crystal; symmetry; theory; result
GaAlNBi; Pmm2; DFT-PBE; "unit cell volume 80.55 Å³; number of atoms in the cell 4"
WMo3; P4/mmm; MACE-MPA-0 (machine-learned potential); "unit cell volume 63.03 Å³; number of formula units Z 1"
CaScGe₂; Amm2, orthorhombic; DFT-PBEsol; "unit cell volume 167.9 Å³; number of atoms in the cell 8"
Al16Sb15Te; I-43m; DFT-r2SCAN; "unit cell volume (64 atoms) 1887 Å³; volume per atom 29.49 Å³"
Li₂GeS₃; Imm2, orthorhombic; MS-PBEl; "unit cell volume (Z = 2) 248.5 Å³; volume per atom 20.71 Å³"
Tl₂PtBr₂Cl₄; I4/mmm, tetragonal; DFT-r2SCAN; "unit cell volume 503.0 Å³; number of atoms in the cell 18"
CoNi₂H₂; P-3m1, trigonal; DFT-r2SCAN; "unit cell volume 35.65 Å³; number of atoms in the cell 5"
MgTi₂In₃; P4/mmm, tetragonal; DFT-r2SCAN; "unit cell volume 120.2 Å³; number of formula units Z 1; volume per atom 20.04 Å³"
Na₂HgO₂; I4/mmm, tetragonal; rSCAN; "unit cell volume (Z = 2) 151.7 Å³; volume per atom 15.17 Å³"
Zn₄BeS₅; I-4, tetragonal; DFT-r2SCAN; unit cell volume (20 atoms) 368.8 Å³
HfTa₂Co₃Zn₆; Cmm2, orthorhombic; DFT-PBEsol; "unit cell volume (Z = 2) 332.6 Å³; volume per atom 13.86 Å³"
InGa2Al2As5; Imm2; r2SCAN+D3(BJ)-ATM; unit cell volume (20 atoms) 472.1 Å³